When trigonal LiYCu2P2 (space group No. 164) is calculated with DFT-r2SCAN, the DOS at the Fermi level is 0.052 per eV per atom.

When La2MnTaN5 (space group Cmc21) is calculated with DFT-r2SCAN, the DOS at the Fermi level is 0.099 per eV per atom.

When tetragonal SrTiPt (space group No. 129) is calculated with DFT-r2SCAN, the DOS at the Fermi level is 0.85 per eV per atom.

We ran DFT-r2SCAN on orthorhombic MoMnCo6 (space group No. 25) and found that its DOS at the Fermi level is 0.83 per eV per atom.